First-principles data

r2SCAN gives Y3Ni4Sn2 (C2/m) an Y 4d PDOS at EF (states/eV/Y atom) of 0.56, a Ni 3d PDOS at EF (states/eV/Ni atom) of 0.48, a Sn 5s PDOS at EF (states/eV/Sn atom) of 0.017 and a Sn 5p PDOS at EF (states/eV/Sn atom) of 0.38.
r²SCAN+rVV10 predicts that CuSnSb₂ (copper tin antimonide) (No. 122) has a Cu 3d PDOS at EF (states/eV/Cu atom) of 0.28, a Sn 5s PDOS at EF (states/eV/Sn atom) of 0.025, a Sn 5p PDOS at EF (states/eV/Sn atom) of 0.23, a Sb 5s PDOS at EF (states/eV/Sb atom) of 0.029 and a Sb 5p PDOS at EF (states/eV/Sb atom) of 0.70.
r2SCAN predicts that ScMgRh intermetallic (No. 107) has a Sc 3d PDOS at EF (states/eV/Sc atom) of 0.31 and a Rh 4d PDOS at EF (states/eV/Rh atom) of 0.11.
r2SCAN predicts that GdPdPtIn intermetallic (No. 186) has a Gd 5d PDOS at EF (states/eV/Gd atom) of 0.63, a Gd 4f PDOS at EF (states/eV/Gd atom) of 0.030, a Pd 4d PDOS at EF (states/eV/Pd atom) of 0.17, a Pt 5d PDOS at EF (states/eV/Pt atom) of 0.20, an In 5s PDOS at EF (states/eV/In atom) of 0.051 and an In 5p PDOS at EF (states/eV/In atom) of 0.71.